First-principles data

When a Hf–Si defect pair (Hf_Al–Si_Al) in w-aluminum nitride is calculated with HSE06 (remark: the host may rearrange around Hf_Al–Si_Al(-2)), the (-/2-) double acceptor level above the valence band is 5.41 eV and the (-/2-) double acceptor level below the conduction band is 0.19 eV.
We ran HSE06 on a Bi substitutional on Zr in melt-quenched amorphous ZrSiO (atomic ratio Zr:Si:O = 16.7:16.7:66.7) (arithmetic mean over sites) (remark: this method failed its lab check; a learned potential made the glass) and found that its (+/0) donor level above the valence band is 1.53 eV, its (+/0) donor level below the conduction band is 4.04 eV, its (0/-) acceptor level above the valence band is 1.30 eV, its (0/-) acceptor level below the conduction band is 4.27 eV, its (-/2-) double acceptor level above the valence band is 5.03 eV and its (-/2-) double acceptor level below the conduction band is 0.54 eV.
We ran HSE06 on a Hf substitutional on La in A-lanthanum oxide and found that its (+/-) transition level above the valence band is 4.89 eV and its (+/-) transition level below the conduction band is 0.41 eV.
We ran HSE06 on Co on Be's site in Be5Te3Se2 (I-4m2) (site 4e at 0 0 0.2) and found that its (0/-) acceptor level above the valence band is 1.80 eV and its (0/-) acceptor level below the conduction band is 0.86 eV.
When Ta on the Sr site in Sr₂CoTaO₆ (#225) is calculated with r²SCAN with HSE06 band edges (remark: further charges may be stable), the (3+/2+) triple donor level above the valence band is 2.13 eV, the (3+/2+) triple donor level below the conduction band is 1.85 eV, the (2+/+) double donor level above the valence band is 2.76 eV and the (2+/+) double donor level below the conduction band is 1.22 eV.
We ran DD-RSH-CAM on the H interstitial in MgAl₂Se₄ (#166) and found that its (+/-) transition level above the valence band is 1.41 eV and its (+/-) transition level below the conduction band is 1.27 eV.
When a Mg substitutional on Al in ordered In₀.₇₅Al₀.₂₅Sb (#215) is calculated with DD-RSH-CAM, the (0/-) acceptor level above the valence band is 0.02 eV and the (0/-) acceptor level below the conduction band is 0.90 eV.
When a native S interstitial in Bi₃GaS₆ (#36) is calculated with HSE06 (remark: further charges may be stable), the (4+/2+) transition level above the valence band is 0.86 eV, the (4+/2+) transition level below the conduction band is 1.28 eV, the (2+/0) transition level above the valence band is 1.20 eV, the (2+/0) transition level below the conduction band is 0.95 eV, the (0/2-) transition level above the valence band is 1.56 eV and the (0/2-) transition level below the conduction band is 0.59 eV.
We ran DD-RSH-CAM on the Co interstitial in magnesium oxide (MgO) (#225) (remark: further charges may be stable) and found that its (3+/2+) triple donor level above the valence band is 1.38 eV, its (3+/2+) triple donor level below the conduction band is 7.19 eV, its (2+/+) double donor level above the valence band is 5.05 eV, its (2+/+) double donor level below the conduction band is 3.52 eV, its (+/0) donor level above the valence band is 7.36 eV and its (+/0) donor level below the conduction band is 1.21 eV.
When a C–vacancy defect pair (C_As–V_As) in ZB gallium arsenide is calculated with r2SCAN, the (2+/0) transition level above the valence band is 0.05 eV and the (0/2-) transition level above the valence band is 0.89 eV.
When N vacancy in CaMg3SiN4 (I41/a) (site 16f at 0.1 0.42 0.45) is calculated with HSE06 (remark: further charges may be stable), the (3+/2+) triple donor level above the valence band is 0.55 eV, the (3+/2+) triple donor level below the conduction band is 3.16 eV, the (2+/+) double donor level above the valence band is 0.93 eV, the (2+/+) double donor level below the conduction band is 2.77 eV, the (+/0) donor level above the valence band is 3.45 eV and the (+/0) donor level below the conduction band is 0.25 eV.
We ran r²SCAN with HSE06 band edges on a vacancy on the O sublattice in ordered Mg₀.₇₅Zn₀.₂₅O (#47) (2s site at (0.5, 0, 0.24)) (remark: further charges may be stable) and found that its (2+/+) double donor level above the valence band is 2.35 eV, its (2+/+) double donor level below the conduction band is 2.53 eV, its (+/0) donor level above the valence band is 2.80 eV and its (+/0) donor level below the conduction band is 2.08 eV.